Calculated properties

With PET-MAD-S 1.6 (machine-learned potential), we obtain for Ge2STe (space group Cm) a conventional cell volume of 398.1 Å³ and a number of atoms in the cell of 16.